DFT results

| Formula | Symmetry | Functional | Result |
|---|---|---|---|
| Mg3Ta6O11 | P-3m1 | r2SCAN meta-GGA | mean linear thermal expansion at 300 K in the full quasi-harmonic approximation by r2SCAN 5.4 10⁻⁶/K; share of the positive part of the expansion at 300 K that modes with a negative Grüneisen parameter cancel, by r2SCAN 1 %; ratio of the lattice thermal conductivity to the linear expansion at 300 K in r2SCAN 3.23 MW/m |
| BCN | #10 | r2SCAN meta-GGA | mean linear thermal expansion at 300 K in the full quasi-harmonic approximation by r2SCAN 1.6 10⁻⁶/K; share of the positive part of the expansion at 300 K that modes with a negative Grüneisen parameter cancel, by r2SCAN 0.00 % |
| Eu2Ag6Zn3In8 | #166 | r2SCAN meta-GGA | mean linear thermal expansion at 300 K in the full quasi-harmonic approximation by r2SCAN 29.4 10⁻⁶/K; share of the positive part of the expansion at 300 K that modes with a negative Grüneisen parameter cancel, by r2SCAN 0.00 %; product of Young's modulus and the square of r2SCAN's mean linear expansion at 300 K 46.3 J/(m³ K²) |